Calculated properties

compound	symmetry	functional	result
magnesium cadmium sulfide (Mg4CdS5)	R3m	r2SCAN+rVV10	unit cell volume (hexagonal axes) 690.3 Å³; number of atoms in the cell 30
tungsten molybdenum sulfide (W3MoS8)	P-6m2	rVV10	unit cell volume 223.0 Å³; number of formula units Z 1; volume per atom 18.59 Å³